DFT results

compound	space group	method	result
Cu₃Sc₄Te₈	Imm2, orthorhombic	r2SCAN+rVV10	orbital-resolved DOS at EF for Cu 3d (eV⁻¹ per Cu atom) 0.20; orbital-resolved DOS at EF for Sc 3d (eV⁻¹ per Sc atom) 0.11; orbital-resolved DOS at EF for Te 5s (eV⁻¹ per Te atom) 0.003; orbital-resolved DOS at EF for Te 5p (eV⁻¹ per Te atom) 0.30
Ba₄SrIn₂	R3̄m, rhombohedral	DFT (r2SCAN)	orbital-resolved DOS at EF for Ba 5d (eV⁻¹ per Ba atom) 0.61; orbital-resolved DOS at EF for Sr 4d (eV⁻¹ per Sr atom) 0.49; orbital-resolved DOS at EF for In 5s (eV⁻¹ per In atom) 0.014; orbital-resolved DOS at EF for In 5p (eV⁻¹ per In atom) 1.53
LaYPtAu	Amm2, orthorhombic	DFT (r2SCAN)	orbital-resolved DOS at EF for La 5d (eV⁻¹ per La atom) 0.88; orbital-resolved DOS at EF for La 4f (eV⁻¹ per La atom) 0.10; orbital-resolved DOS at EF for Y 4d (eV⁻¹ per Y atom) 0.77; orbital-resolved DOS at EF for Pt 5d (eV⁻¹ per Pt atom) 0.11; orbital-resolved DOS at EF for Au 5d (eV⁻¹ per Au atom) 0.049
MgZrIr₂	Fm3̄m, cubic	DFT (r2SCAN)	orbital-resolved DOS at EF for Zr 4d (eV⁻¹ per Zr atom) 0.044; orbital-resolved DOS at EF for Ir 5d (eV⁻¹ per Ir atom) 0.093
Ca₂PtGe₃	P6/mmm, hexagonal	DFT (r2SCAN)	orbital-resolved DOS at EF for Ca 3d (eV⁻¹ per Ca atom) 0.18; orbital-resolved DOS at EF for Pt 5d (eV⁻¹ per Pt atom) 0.15; orbital-resolved DOS at EF for Ge 4s (eV⁻¹ per Ge atom) 0.008; orbital-resolved DOS at EF for Ge 4p (eV⁻¹ per Ge atom) 0.25
CaLa2Zn	P4/mmm	DFT (r2SCAN)	orbital-resolved DOS at EF for Ca 3d (eV⁻¹ per Ca atom) 0.67; orbital-resolved DOS at EF for La 5d (eV⁻¹ per La atom) 1.22; orbital-resolved DOS at EF for La 4f (eV⁻¹ per La atom) 0.13; orbital-resolved DOS at EF for Zn 3d (eV⁻¹ per Zn atom) 0.018
La₂Zn₄InGa₃	P4̄m2, tetragonal	DFT (r2SCAN)	orbital-resolved DOS at EF for Ga 4p (eV⁻¹ per Ga atom) 0.29
CeAu₂Cd	Fm3̄m, cubic	DFT (r2SCAN)	orbital-resolved DOS at EF for Ce 5d (eV⁻¹ per Ce atom) 1.51; orbital-resolved DOS at EF for Ce 4f (eV⁻¹ per Ce atom) 0.63; orbital-resolved DOS at EF for Au 5d (eV⁻¹ per Au atom) 0.099; orbital-resolved DOS at EF for Cd 4d (eV⁻¹ per Cd atom) 0.008